Calculated properties

| crystal | space group | theory | result |
|---|---|---|---|
| PdAu5Bi4 | I4, No. 79 | DFT-r2SCAN | electric field gradient Vzz at Pd -5.22 ×10²¹ V/m²; Pd quadrupolar asymmetry parameter ηQ 0.00; size of the Pd NMR quadrupolar coupling CQ 83.3 MHz; highest zero-field quadrupole resonance frequency of the Pd nuclei 25.0 MHz; electric field gradient Vzz at Bi 13.6 ×10²¹ V/m²; Bi quadrupolar asymmetry parameter ηQ 0.25 |
| RbAgZrSe2S | P2_1/m, No. 11 | r2SCAN+rVV10 | electric field gradient Vzz at Zr -4.43 ×10²¹ V/m²; Zr quadrupolar asymmetry parameter ηQ 0.65; size of the Zr NMR quadrupolar coupling CQ 18.9 MHz; highest zero-field quadrupole resonance frequency of the Zr nuclei 5.29 MHz; electric field gradient Vzz at S -1.90 ×10²¹ V/m²; S quadrupolar asymmetry parameter ηQ 0.54 |
| GdAg2InO4 | P-3m1, No. 164 | DFT-r2SCAN | electric field gradient Vzz at In 10.5 ×10²¹ V/m²; In quadrupolar asymmetry parameter ηQ 0.00; size of the In NMR quadrupolar coupling CQ 196 MHz; highest zero-field quadrupole resonance frequency of the In nuclei 32.7 MHz |
| Sc4Ni2CuZn | R-3m, No. 166 | DFT-r2SCAN | electric field gradient Vzz at Ni 0.02 ×10²¹ V/m²; electric field gradient Vzz at Cu 0.25 ×10²¹ V/m²; Cu quadrupolar asymmetry parameter ηQ 0.00; size of the Cu NMR quadrupolar coupling CQ 1.35 MHz; highest zero-field quadrupole resonance frequency of the Cu nuclei 0.676 MHz; electric field gradient Vzz at Zn -0.54 ×10²¹ V/m² |
| La2MnRh3Sn4 | P-4m2, No. 115 | DFT-r2SCAN | electric field gradient Vzz at La 6.13 ×10²¹ V/m²; La quadrupolar asymmetry parameter ηQ 0.04; size of the La NMR quadrupolar coupling CQ 30.5 MHz; highest zero-field quadrupole resonance frequency of the La nuclei 6.54 MHz; electric field gradient Vzz at Mn -0.54 ×10²¹ V/m²; Mn quadrupolar asymmetry parameter ηQ 0.31 |
| AlCr2VO6 | R3, No. 146 | r2SCAN+U | electric field gradient Vzz at Al 0.46 ×10²¹ V/m²; Al quadrupolar asymmetry parameter ηQ 0.00; size of the Al NMR quadrupolar coupling CQ 1.63 MHz; highest zero-field quadrupole resonance frequency of the Al nuclei 0.489 MHz; electric field gradient Vzz at V 8.17 ×10²¹ V/m²; V quadrupolar asymmetry parameter ηQ 0.00 |
| ZrCu | Pnma, No. 62 | DFT-r2SCAN | electric field gradient Vzz at Zr -5.30 ×10²¹ V/m²; Zr quadrupolar asymmetry parameter ηQ 0.49; size of the Zr NMR quadrupolar coupling CQ 22.6 MHz; highest zero-field quadrupole resonance frequency of the Zr nuclei 6.49 MHz; electric field gradient Vzz at Cu 3.77 ×10²¹ V/m²; Cu quadrupolar asymmetry parameter ηQ 0.24 |
| Mn2AlB2 | P4/mbm, No. 127 | DFT-r2SCAN | electric field gradient Vzz at Mn -2.81 ×10²¹ V/m²; Mn quadrupolar asymmetry parameter ηQ 0.85; size of the Mn NMR quadrupolar coupling CQ 22.4 MHz; highest zero-field quadrupole resonance frequency of the Mn nuclei 6.07 MHz; electric field gradient Vzz at Al 0.07 ×10²¹ V/m²; Al quadrupolar asymmetry parameter ηQ 0.00 |
| Ag2MnV2Te6 | C2/m | r2SCAN+rVV10 | electric field gradient Vzz at Ag -3.47 ×10²¹ V/m²; Ag quadrupolar asymmetry parameter ηQ 0.18; electric field gradient Vzz at Mn 2.00 ×10²¹ V/m²; Mn quadrupolar asymmetry parameter ηQ 0.21; size of the Mn NMR quadrupolar coupling CQ 15.9 MHz; highest zero-field quadrupole resonance frequency of the Mn nuclei 4.73 MHz |
| RbTbS2 | R-3m, No. 166 | r2SCAN+rVV10 | electric field gradient Vzz at Rb -6.76 ×10²¹ V/m²; Rb quadrupolar asymmetry parameter ηQ 0.00; size of the Rb NMR quadrupolar coupling CQ 21.8 MHz; highest zero-field quadrupole resonance frequency of the Rb nuclei 10.9 MHz; electric field gradient Vzz at S -0.072 ×10²¹ V/m²; S quadrupolar asymmetry parameter ηQ 0.00 |
| HfZr2Pd9 | P4/mmm, No. 123 | DFT-r2SCAN | electric field gradient Vzz at Hf -0.47 ×10²¹ V/m²; Hf quadrupolar asymmetry parameter ηQ 0.00; size of the Hf NMR quadrupolar coupling CQ 38.6 MHz; highest zero-field quadrupole resonance frequency of the Hf nuclei 8.26 MHz; electric field gradient Vzz at Zr 0.26 ×10²¹ V/m²; Zr quadrupolar asymmetry parameter ηQ 0.00 |
| IrF3 | R-3c, No. 167 | DFT-r2SCAN | electric field gradient Vzz at F 18.9 ×10²¹ V/m²; F quadrupolar asymmetry parameter ηQ 0.65 |
| Cs2GeBr2Cl4 | I4/mmm | r2SCAN+rVV10 | electric field gradient Vzz at Cs 1.32 ×10²¹ V/m²; Cs quadrupolar asymmetry parameter ηQ 0.00; size of the Cs NMR quadrupolar coupling CQ 0.109 MHz; highest zero-field quadrupole resonance frequency of the Cs nuclei 0.023 MHz; electric field gradient Vzz at Ge -0.48 ×10²¹ V/m²; Ge quadrupolar asymmetry parameter ηQ 0.00 |
| RbAc2AgS4 | Cmcm, No. 63 | r2SCAN+rVV10 | electric field gradient Vzz at Rb 1.21 ×10²¹ V/m²; Rb quadrupolar asymmetry parameter ηQ 0.04; size of the Rb NMR quadrupolar coupling CQ 3.91 MHz; highest zero-field quadrupole resonance frequency of the Rb nuclei 1.95 MHz; electric field gradient Vzz at Ag -2.54 ×10²¹ V/m²; Ag quadrupolar asymmetry parameter ηQ 0.70 |
| YMg2Pd2 | I4/mmm, No. 139 | DFT-r2SCAN | electric field gradient Vzz at Pd -6.66 ×10²¹ V/m²; Pd quadrupolar asymmetry parameter ηQ 0.00; size of the Pd NMR quadrupolar coupling CQ 106 MHz; highest zero-field quadrupole resonance frequency of the Pd nuclei 31.9 MHz |
| Sr3Pd2Cu3 | Cmcm, No. 63 | DFT-r2SCAN | electric field gradient Vzz at Pd 6.72 ×10²¹ V/m²; Pd quadrupolar asymmetry parameter ηQ 0.43; size of the Pd NMR quadrupolar coupling CQ 107 MHz; highest zero-field quadrupole resonance frequency of the Pd nuclei 31.1 MHz |
| Na2Bi(CO3)(PO4) | P2_1/m, No. 11 | DFT-r2SCAN | electric field gradient Vzz at Na -0.68 ×10²¹ V/m²; Na quadrupolar asymmetry parameter ηQ 0.47; size of the Na NMR quadrupolar coupling CQ 1.71 MHz; highest zero-field quadrupole resonance frequency of the Na nuclei 0.884 MHz; electric field gradient Vzz at Bi -22.7 ×10²¹ V/m²; Bi quadrupolar asymmetry parameter ηQ 0.03 |
| Sr2SnGe2 | P4/mbm, No. 127 | DFT-r2SCAN | electric field gradient Vzz at Ge -11.2 ×10²¹ V/m²; Ge quadrupolar asymmetry parameter ηQ 0.55; size of the Ge NMR quadrupolar coupling CQ 53.3 MHz; highest zero-field quadrupole resonance frequency of the Ge nuclei 8.66 MHz |
| YRuGe | I4/mmm, No. 139 | DFT-r2SCAN | electric field gradient Vzz at Y -4.28 ×10²¹ V/m²; Y quadrupolar asymmetry parameter ηQ 0.00; electric field gradient Vzz at Ru 4.48 ×10²¹ V/m²; Ru quadrupolar asymmetry parameter ηQ 0.02; size of the Ru NMR quadrupolar coupling CQ 49.9 MHz; highest zero-field quadrupole resonance frequency of the Ru nuclei 15.0 MHz |
| La2FeAgN | P4/mmm | DFT-r2SCAN | electric field gradient Vzz at La -21.5 ×10²¹ V/m²; La quadrupolar asymmetry parameter ηQ 0.20; size of the La NMR quadrupolar coupling CQ 107 MHz; highest zero-field quadrupole resonance frequency of the La nuclei 22.8 MHz; electric field gradient Vzz at Fe -6.94 ×10²¹ V/m²; Fe quadrupolar asymmetry parameter ηQ 0.00 |
| KCaMoF6 | P-31c | r2SCAN+U | electric field gradient Vzz at F 6.94 ×10²¹ V/m²; F quadrupolar asymmetry parameter ηQ 0.27 |
| SrCaSi3 | Cmcm, No. 63 | DFT-r2SCAN | electric field gradient Vzz at Sr 1.09 ×10²¹ V/m²; Sr quadrupolar asymmetry parameter ηQ 0.93; size of the Sr NMR quadrupolar coupling CQ 8.04 MHz; highest zero-field quadrupole resonance frequency of the Sr nuclei 1.24 MHz; electric field gradient Vzz at Ca -0.28 ×10²¹ V/m²; Ca quadrupolar asymmetry parameter ηQ 0.87 |
| ZrS2 | I4/m, No. 87 | r2SCAN+rVV10 | electric field gradient Vzz at Zr 2.41 ×10²¹ V/m²; Zr quadrupolar asymmetry parameter ηQ 0.42; size of the Zr NMR quadrupolar coupling CQ 10.3 MHz; highest zero-field quadrupole resonance frequency of the Zr nuclei 2.98 MHz |
| La3Rh4Al2 | C2/m, No. 12 | DFT-r2SCAN | electric field gradient Vzz at Al 2.91 ×10²¹ V/m²; Al quadrupolar asymmetry parameter ηQ 0.35; size of the Al NMR quadrupolar coupling CQ 10.3 MHz; highest zero-field quadrupole resonance frequency of the Al nuclei 3.03 MHz |
| Sr4TiMo3O12 | P2/m, No. 10 | r2SCAN+U | electric field gradient Vzz at Ti 3.45 ×10²¹ V/m²; Ti quadrupolar asymmetry parameter ηQ 0.27; size of the Ti NMR quadrupolar coupling CQ 20.6 MHz; highest zero-field quadrupole resonance frequency of the Ti nuclei 4.38 MHz |
| Mg(SCN)2·4H2O | P21/c | r2SCAN+rVV10 | electric field gradient Vzz at N -3.97 ×10²¹ V/m²; N quadrupolar asymmetry parameter ηQ 0.19; size of the N NMR quadrupolar coupling CQ 1.96 MHz; highest zero-field quadrupole resonance frequency of the N nuclei 1.57 MHz; electric field gradient Vzz at Mg 1.10 ×10²¹ V/m²; Mg quadrupolar asymmetry parameter ηQ 0.77 |
| YScPd2 | P4/mmm, No. 123 | DFT-r2SCAN | electric field gradient Vzz at Y 1.94 ×10²¹ V/m²; Y quadrupolar asymmetry parameter ηQ 0.00; electric field gradient Vzz at Sc -0.65 ×10²¹ V/m²; Sc quadrupolar asymmetry parameter ηQ 0.00; size of the Sc NMR quadrupolar coupling CQ 3.45 MHz; highest zero-field quadrupole resonance frequency of the Sc nuclei 0.740 MHz |
| fcc Fe23B6 | - | DFT-r2SCAN | electric field gradient Vzz at B 0.40 ×10²¹ V/m²; B quadrupolar asymmetry parameter ηQ 0.00; size of the B NMR quadrupolar coupling CQ 0.389 MHz; highest zero-field quadrupole resonance frequency of the B nuclei 0.195 MHz |
| ordered Cd0.5Zn0.5S | I-42d, No. 122 | DFT-r2SCAN | electric field gradient Vzz at S -0.84 ×10²¹ V/m²; S quadrupolar asymmetry parameter ηQ 0.32; size of the S NMR quadrupolar coupling CQ 1.42 MHz; highest zero-field quadrupole resonance frequency of the S nuclei 0.720 MHz |
| C9H20ClO3PV | P-1, No. 2 | r2SCAN+rVV10 | electric field gradient Vzz at Cl 10.2 ×10²¹ V/m²; Cl quadrupolar asymmetry parameter ηQ 0.41; size of the Cl NMR quadrupolar coupling CQ 20.2 MHz; highest zero-field quadrupole resonance frequency of the Cl nuclei 10.4 MHz |
| Sc2V3Si4 | P41212 | DFT-r2SCAN | electric field gradient Vzz at Sc -1.23 ×10²¹ V/m²; Sc quadrupolar asymmetry parameter ηQ 0.72; size of the Sc NMR quadrupolar coupling CQ 6.56 MHz; highest zero-field quadrupole resonance frequency of the Sc nuclei 1.33 MHz |
| KFe2Mo2O10H3 | C2/m, No. 12 | r2SCAN+U | electric field gradient Vzz at K -1.72 ×10²¹ V/m²; K quadrupolar asymmetry parameter ηQ 0.92; size of the K NMR quadrupolar coupling CQ 2.50 MHz; highest zero-field quadrupole resonance frequency of the K nuclei 1.42 MHz; electric field gradient Vzz at Fe 17.0 ×10²¹ V/m²; Fe quadrupolar asymmetry parameter ηQ 0.47 |